Simulation summary

According to r2SCAN+rVV10, C10H10HgI2N4 in P-1 has a mean Bader charge on mercury atoms of 0.62 e, a mean Bader charge on carbon atoms of 0.29 e, a mean Bader charge on nitrogen atoms of -0.93 e, a mean Bader charge on hydrogen atoms of 0.09 e and a mean Bader charge on iodine atoms of -0.37 e.

According to r2SCAN, MgRu6P4 in P-6m2 has a mean Bader charge on magnesium atoms of 1.66 e, a mean Bader charge on ruthenium atoms of -0.02 e and a mean Bader charge on phosphorus atoms of -0.38 e.

According to r2SCAN, Mo2Ni3Ge in P6_3/mmc has a mean Bader charge on molybdenum atoms of 0.58 e, a mean Bader charge on nickel atoms of -0.33 e and a mean Bader charge on germanium atoms of -0.15 e.

At the r2SCAN level, CuSnO(AsO4) in C2/c shows a mean Bader charge on copper atoms of 0.81 e, a mean Bader charge on tin atoms of 2.65 e, a mean Bader charge on arsenic atoms of 2.80 e and a mean Bader charge on oxygen atoms of -1.25 e.

According to r2SCAN+U, La2NiGeO6 in P2_1/c has a mean Bader charge on lanthanum atoms of 2.16 e, a mean Bader charge on nickel atoms of 1.33 e, a mean Bader charge on germanium atoms of 2.51 e and a mean Bader charge on oxygen atoms of -1.36 e.

According to r2SCAN+U+rVV10, Rb3KMn2Cl8 in P-3m1 has a mean Bader charge on rubidium atoms of 0.89 e, a mean Bader charge on potassium atoms of 0.83 e, a mean Bader charge on manganese atoms of 1.40 e and a mean Bader charge on chlorine atoms of -0.79 e.

At the r2SCAN level, TiNi2Zn in Fm-3m shows a mean Bader charge on titanium atoms of 1.43 e, a mean Bader charge on nickel atoms of -0.71 e and a mean Bader charge on zinc atoms of -0.01 e.

At the r2SCAN+rVV10 level, La2NiAs in Cmcm shows a mean Bader charge on lanthanum atoms of 1.42 e, a mean Bader charge on nickel atoms of -1.10 e and a mean Bader charge on arsenic atoms of -1.75 e.